We ran r²SCAN on HfIrSn (Pnma) and found that its conventional cell volume (Z = 4) is 231.8 Å³ and its volume per atom is 19.32 Å³.

When Ni<sub>2</sub>RhPt<sub>3</sub> (Cmmm, No. 65) is calculated with r²SCAN, the conventional cell volume (24 atoms) is 328.3 Å³.

When cubic barium fluoride (Fm-3m, No. 225) is calculated with r²SCAN, the conventional cell volume is 239.8 Å³ and the number of atoms in the cell is 12.

We ran GGA-PBEsol on MnFe<sub>4</sub>Co<sub>2</sub>Pd (I4/mmm, No. 139) and found that its conventional cell volume is 188.2 Å³ and its number of atoms in the cell is 16.

We ran DFT-LDA on zircon-type lutetium phosphate (I4<sub>1</sub>/amd, No. 141) and found that its conventional cell volume (24 atoms) is 267.5 Å³ and its volume per atom is 11.15 Å³.

When PdIn (Pm-3m, No. 221) is calculated with r²SCAN, the conventional cell volume (2 atoms) is 34.94 Å³.

We ran HSE on MgSnCl<sub>6</sub> (R-3, No. 148) and found that its conventional cell volume (hexagonal axes, 24 atoms) is 582.4 Å³.

When Ti<sub>2</sub>VPt (P4/mmm, No. 123) is calculated with HSE, the conventional cell volume is 59.93 Å³, the number of atoms in the cell is 4 and the volume per atom is 14.98 Å³.

When Hf<sub>4</sub>N<sub>5</sub> (I4/m, No. 87) is calculated with GGA-PBEsol, the conventional cell volume (Z = 2) is 220.7 Å³ and the volume per atom is 12.26 Å³.

We ran GGA-PBEsol on SrBe<sub>2</sub>N<sub>2</sub> (I4/mcm, No. 140) and found that its conventional cell volume (Z = 4) is 233.9 Å³ and its volume per atom is 11.69 Å³.

We ran rev-vdW-DF2 on GaS (R-3m) and found that its conventional cell volume (hexagonal axes, 12 atoms) is 262.1 Å³.

We ran r²SCANh on PbNbSe2 (P-6m2) and found that its conventional cell volume (Z = 1) is 97.92 Å³ and its volume per atom is 24.48 Å³.